First-principles data

Compound, Space group, System, Functional, Thermopower S with 1e+18 carriers/cm³ at 600 K [μV/K], Thermopower S with 1e+19 carriers/cm³ at 600 K [μV/K], Thermopower S with 1e+20 carriers/cm³ at 600 K [μV/K], Thermopower S with 1e+21 carriers/cm³ at 600 K [μV/K]
Ba2Bi2O5, P4/mmm, electrons, HSE06 + SOC, -34, -37, -65, -39